formula & symmetry & functional & result \\
\hline
C$_{4}$H$_{16}$Cl$_{4}$CuN$_{6}$ & C2/c & r2SCAN+rVV10 & mean Bader charge on copper atoms 0.96 e; mean Bader charge on carbon atoms 1.08 e; mean Bader charge on nitrogen atoms -1.31 e; mean Bader charge on hydrogen atoms 0.32 e; mean Bader charge on chlorine atoms -0.64 e \\
Sc$_{2}$FeRh$_{5}$ & Pbam & r2SCAN & mean Bader charge on scandium atoms 1.59 e; mean Bader charge on iron atoms 0.55 e; mean Bader charge on rhodium atoms -0.74 e \\
NiAu$_{7}$Zn$_{4}$ & P$\bar{1}$ & r2SCAN & mean Bader charge on nickel atoms 0.18 e; mean Bader charge on gold atoms -0.38 e; mean Bader charge on zinc atoms 0.63 e \\
YMnInTe3 & Cmcm & r2SCAN+rVV10 & mean Bader charge on yttrium atoms 1.83 e; mean Bader charge on manganese atoms 0.85 e; mean Bader charge on indium atoms 0.59 e; mean Bader charge on tellurium atoms -1.09 e \\
SrAg$_{2}$SiF$_{8}$ & P2/m & r2SCAN & mean Bader charge on silver atoms 0.80 e; mean Bader charge on strontium atoms 1.75 e; mean Bader charge on silicon atoms 3.41 e; mean Bader charge on fluorine atoms -0.84 e \\
WPd6Ag & P4/mmm & r2SCAN & mean Bader charge on tungsten atoms 1.21 e; mean Bader charge on palladium atoms -0.22 e; mean Bader charge on silver atoms 0.08 e \\
RbNaPbF6 & P312 & r2SCAN & mean Bader charge on rubidium atoms 0.94 e; mean Bader charge on sodium atoms 0.91 e; mean Bader charge on lead atoms 2.49 e; mean Bader charge on fluorine atoms -0.72 e \\
Zn$_{3}$Al$_{9}$S$_{16}$ & R3m & r2SCAN & mean Bader charge on zinc atoms 0.98 e; mean Bader charge on aluminum atoms 2.34 e; mean Bader charge on sulfur atoms -1.50 e \\